Calculated properties

Within LAK, Ga$_{4}$Sb$_{3}$N (P$\bar{4}$3m) is found to have a unit cell volume of 199.9 Å³, a number of atoms in the cell of 8 and a volume per atom of 24.99 Å³.
Li$_{2}$NaTe$_{3}$ (P$\bar{6}$2m) was studied in PBEsol, where its unit cell volume (Z = 2) equals 326.1 Å³.
ScAgSe2 (P3m1) was studied in r2SCAN, where its unit cell volume (Z = 1) equals 95.45 Å³.
CuSbSe (Pnma) was studied in BLYP, where its unit cell volume equals 331.4 Å³, its number of formula units Z equals 4 and its volume per atom equals 27.62 Å³.
InSc$_{4}$N$_{5}$ (C2/m) was studied in PBEsol, where its unit cell volume equals 228.6 Å³ and its number of formula units Z equals 2.
Au$_{5}$Pm$_{2}$ (Ibam) was studied in r2SCAN, where its unit cell volume equals 612.6 Å³ and its number of atoms in the cell equals 28.
Within PBEsol, Zn$_{5}$S$_{3}$Se$_{2}$ (Cm) is found to have a unit cell volume of 408.2 Å³ and a number of atoms in the cell of 20.
ZrTiN$_{2}$ (C2/m) was studied in PBEsol, where its unit cell volume equals 254.4 Å³ and its number of formula units Z equals 6.
Within PET-MAD-S 1.6 (machine-learned potential), GeSnSSe (R3m) (remark: doubtful: it relaxed to a cell whose proportions differ from the given one's by over 8%) is found to have a unit cell volume (hexagonal axes) of 301.7 Å³ and a number of formula units Z of 3.
Within r2SCAN, KScTe2 (P63/mmc) is found to have a unit cell volume (Z = 2) of 261.9 Å³.
Within MACE-MPA-0 (machine-learned potential), AlTlIn$_{2}$Sb$_{4}$ (P$\bar{4}$m2) is found to have a unit cell volume of 279.2 Å³, a number of formula units Z of 1 and a volume per atom of 34.90 Å³.
Within SevenNet-0 (machine-learned potential), Th$_{2}$AsPTe$_{2}$ (P$\bar{4}$m2) is found to have a unit cell volume (Z = 1) of 162.1 Å³.
SnAl$_{2}$Mn (P6$_{3}$/mmc) was studied in PBEsol, where its unit cell volume (8 atoms) equals 129.0 Å³.
CuNi4Se5 (Cmc21) was studied in r2SCAN+rVV10, where its unit cell volume (40 atoms) equals 667.6 Å³.
Within r2SCAN+rVV10, VOSe (P2$_{1}$/m) is found to have a unit cell volume (Z = 4) of 179.6 Å³.
Within HSE06+D3, 2H-aluminum phosphide is found to have a unit cell volume of 79.60 Å³, a number of formula units Z of 2 and a volume per atom of 19.90 Å³.
Within SevenNet-0 (machine-learned potential), YFeNiPt3 (P-6m2) is found to have a unit cell volume (Z = 1) of 102.1 Å³.
Within PET-OMat-S+D3(BJ) (machine-learned potential), indium sulfide (In$_{2}$S$_{3}$) (R$\bar{3}$c) is found to have a unit cell volume (hexagonal axes) of 665.4 Å³ and a number of formula units Z of 6.
Mg2ThS4 (Imma) was studied in r2SCAN, where its unit cell volume (28 atoms) equals 677.6 Å³ and its volume per atom equals 24.20 Å³.
Within Stillinger-Weber (force field), ZnCdSSe (P3m1) is found to have a unit cell volume of 95.29 Å³ and a number of formula units Z of 1.
Within r2SCAN, Y3Ru2Ge (P4/mmm) is found to have a unit cell volume of 123.2 Å³, a number of formula units Z of 1 and a volume per atom of 20.53 Å³.
AlIn$_{2}$As$_{2}$Sb (I$\bar{4}$m2) was studied in PET-OMat-S (machine-learned potential), where its unit cell volume (12 atoms) equals 354.0 Å³.
Within r2SCAN, PtSc$_{2}$C (P6$_{3}$/mmc) is found to have a unit cell volume (Z = 2) of 127.1 Å³.
Within LDA, Hf$_{5}$CN$_{4}$ (R$\bar{3}$m) is found to have a unit cell volume (hexagonal axes, 30 atoms) of 339.4 Å³.
PdBa$_{4}$Sb$_{2}$ (I$\bar{4}$2d) was studied in r2SCAN+rVV10, where its unit cell volume equals 1078 Å³ and its number of atoms in the cell equals 28.
GaInS$_{3}$ (P6$_{3}$/mmc) was studied in PBEsol, where its unit cell volume (Z = 2) equals 209.4 Å³ and its volume per atom equals 20.94 Å³.
Within PBEsol, Ga$_{2}$Pt$_{4}$HfY (P$\bar{6}$m2) is found to have a unit cell volume (8 atoms) of 140.4 Å³.
Ba₂Sr₂AsSbCl₂ (P2/m, monoclinic) was studied in PBEsol, where its unit cell volume equals 277.0 Å³ and its number of formula units Z equals 1.
Cd$_{3}$ZnTe$_{4}$ (P$\bar{4}$3m) was studied in PBE, where its unit cell volume equals 273.0 Å³ and its number of formula units Z equals 1.
Within r2SCAN, In$_{2}$Ge (P2$_{1}$/m) is found to have a unit cell volume (Z = 2) of 165.7 Å³ and a volume per atom of 27.62 Å³.
Ni$_{12}$PdFe$_{2}$Mn (R$\bar{3}$m) was studied in r2SCAN, where its unit cell volume (hexagonal axes, Z = 3) equals 536.2 Å³.
Within BLYP, TmAu3 (Pmmn) is found to have a unit cell volume (Z = 2) of 169.4 Å³ and a volume per atom of 21.17 Å³.